{"formula": "Sr2CaSnTe4", "sg": "P2/m", "xc": "r2SCAN+rVV10", "ΔE_hull [meV/atom]": 35, "cohesive energy (E_coh) [eV/atom]": 3.99, "density [g/cc]": 5.05, "formation energy E_f calculated with spin–orbit coupling (SOC) [eV/atom]": -1.527}
{"formula": "Cl₆GaNaU", "sg": "#163", "xc": "r2SCAN+U", "ΔE_hull [meV/atom]": 121, "density [g/cc]": 3.31}